Calculated properties

When AlFe (P4/mmm, #123) is calculated with r²SCAN, the heat capacity at 50 K and constant volume is 6.6 J/(mol K), the heat capacity at 100 K and constant volume is 21.2 J/(mol K), the heat capacity at 200 K and constant volume is 38.2 J/(mol K), the heat capacity at 298 K and constant volume is 44.0 J/(mol K), the heat capacity at 600 K and constant volume is 48.2 J/(mol K) and the heat capacity at 1000 K and constant volume is 49.4 J/(mol K).
When Al2Ge2Tb (P-3m1, #164) is calculated with r²SCAN, the energy above the convex hull is 0.0 meV/atom, the electronic density of states at the Fermi level N(EF) is 0.29 per eV per atom, the Sommerfeld parameter γ from the bare DOS at EF is 3.40 mJ/(mol K²) and the mass per unit volume is 5.74 g/cm3.
We ran r²SCAN on AsCaP (C2, #5) and found that its phonon contribution to the entropy (T = 50 K) is 7.8 J/(mol K), its phonon contribution to the entropy (T = 100 K) is 28.8 J/(mol K), its phonon contribution to the entropy (T = 200 K) is 66.0 J/(mol K), its phonon contribution to the entropy (T = 298 K) is 92.4 J/(mol K), its phonon contribution to the entropy (T = 600 K) is 142.5 J/(mol K) and its phonon contribution to the entropy (T = 1000 K) is 180.3 J/(mol K).
When InMgSn (I4mm, #107) is calculated with r²SCAN, the energy above the convex hull is 123 meV/atom, the atomisation energy per atom is 2.46 eV atom⁻¹, the electronic density of states at the Fermi level N(EF) is 0.45 per eV per atom, the Sommerfeld parameter γ from the bare DOS at EF is 3.21 mJ/(mol K²), the mass per unit volume is 5.83 g/cm3 and the E_form (SOC) is -0.006 eV atom⁻¹.
We ran r²SCAN on BaRhSn (C2/m) and found that its energy above the convex hull is 0.0 meV/atom, its atomisation energy per atom is 4.25 eV atom⁻¹, its electronic density of states at the Fermi level N(EF) is 0.42 per eV per atom, its Sommerfeld parameter γ from the bare DOS at EF is 3.00 mJ/(mol K²), its mass per unit volume is 6.96 g/cm3 and its E_form (SOC) is -0.673 eV atom⁻¹.
When MgPdScZr (P4mm, #99) is calculated with r²SCAN, the energy above the convex hull is 81 meV/atom, the atomisation energy per atom is 4.27 eV atom⁻¹, the electronic density of states at the Fermi level N(EF) is 0.94 per eV per atom, the Sommerfeld parameter γ from the bare DOS at EF is 8.88 mJ/(mol K²) and the mass per unit volume is 5.58 g/cm3.
We ran PBEsol+DMFT on AuInPd2 (P4/mmm, #123) and found that its electronic specific heat coefficient is 1.708 mJ/(mol K²).
In the lab, Li2BeF4 (R-3) shows a heat capacity of 135.3 J/(mol K) (298 K). When Li2BeF4 (R-3) is calculated with r²SCAN, the heat capacity at 50 K and constant volume is 18.9 J/(mol K), the heat capacity at 100 K and constant volume is 49.0 J/(mol K), the heat capacity at 200 K and constant volume is 97.3 J/(mol K), the heat capacity at 298 K and constant volume is 126.0 J/(mol K), the heat capacity at 600 K and constant volume is 158.9 J/(mol K) and the heat capacity at 1000 K and constant volume is 168.7 J/(mol K).
We ran PBEsol+DMFT on Al4Co3Ni (Im-3m, #229) and found that its electronic specific heat coefficient is 24.560 mJ/(mol K²).
When CuGa (C2/m) is calculated with r²SCAN, the energy above the convex hull is 11 meV/atom, the atomisation energy per atom is 3.47 eV atom⁻¹, the electronic density of states at the Fermi level N(EF) is 0.23 per eV per atom, the Sommerfeld parameter γ from the bare DOS at EF is 1.10 mJ/(mol K²) and the mass per unit volume is 7.96 g/cm3.
We ran PBEsol+DMFT on Ge2Ni (Fm-3m, #225) and found that its electronic specific heat coefficient is 2.811 mJ/(mol K²).
We ran r²SCAN on AlFe2La (R3m, #160) and found that its energy above the convex hull is 211 meV/atom, its atomisation energy per atom is 4.23 eV atom⁻¹, its electronic density of states at the Fermi level N(EF) is 0.51 per eV per atom, its Sommerfeld parameter γ from the bare DOS at EF is 4.84 mJ/(mol K²) and its mass per unit volume is 5.59 g/cm3.
We ran PBEsol+DMFT on TaTiW2 (Imm2, #44) and found that its electronic specific heat coefficient is 8.728 mJ/(mol K²).
We ran r²SCAN on Ti55La27Nb18 metallic glass (remark: a learned potential made the glass; the alloy has partly unmixed) and found that its density of states N(EF) is 1.2 per eV per atom and its Sommerfeld parameter γ without mass enhancement is 3.5 ×10⁻⁴ k_B/K per atom.
We ran r²SCAN on Ba3Ga2GeSn (Imm2, #44) and found that its energy above the convex hull is 9 meV/atom, its atomisation energy per atom is 3.40 eV atom⁻¹, its electronic density of states at the Fermi level N(EF) is 0.32 per eV per atom, its Sommerfeld parameter γ from the bare DOS at EF is 5.32 mJ/(mol K²), its mass per unit volume is 5.31 g/cm3 and its E_form (SOC) is -0.702 eV atom⁻¹.
We ran r²SCAN+rVV10 on AuSbSe (Pmn2_1, #31) and found that its energy above the convex hull is 57 meV/atom, its atomisation energy per atom is 3.22 eV atom⁻¹, its electronic density of states at the Fermi level N(EF) is 0.19 per eV per atom, its Sommerfeld parameter γ from the bare DOS at EF is 1.32 mJ/(mol K²), its mass per unit volume is 8.59 g/cm3 and its E_form (SOC) is -0.113 eV atom⁻¹.